orthorhombic Hf2MoTl (space group Cmmm) | PBEsol+DMFT | Sommerfeld constant: 5.872 mJ/(mol K²)
tetragonal TiCoNi2Ge2 (space group P4mm) | PBEsol+DMFT | Sommerfeld constant: 33.378 mJ/(mol K²)
orthorhombic TaCo6Ge5 (space group Cmmm) | PBEsol+DMFT | Sommerfeld constant: 51.35 mJ/(mol K²)
tetragonal Cr3PtN (space group P-4m2) | PBEsol+DMFT | Sommerfeld constant: 29.540 mJ/(mol K²)